{"compound": "YbNi4Ga", "space_group": "Cmmm", "method": "r2SCAN meta-GGA", "net magnetization [μ_B/atom]": 0.00}
{"compound": "C20H16N4O16Yb2", "space_group": "P-1", "method": "r²SCAN+rVV10", "average Bader volume of N [Å3]": 14.8, "average Bader volume of H [Å3]": 3.7, "average Bader volume of Yb [Å3]": 11.9, "average Bader volume of C [Å3]": 8.2, "average Bader volume of O [Å3]": 15.1}
{"compound": "CaCuF4 (100)", "space_group": "I4/mcm", "system": "terminated by 2 F over CaCu, from the bulk band edges", "method": "HSE06 hybrid DFT", "surface electron affinity [eV]": 4.25}
{"compound": "LaAg2Zn2", "space_group": "I4/mmm", "method": "r2SCAN meta-GGA", "electric field gradient V_zz at Zn [×10²¹ V/m²]": -1.09, "zinc electric field gradient (EFG) asymmetry parameter": 0.00, "unsigned quadrupole coupling constant (QCC) of Zn [MHz]": 3.22, "highest-frequency Zn NQR line [MHz]": 0.966}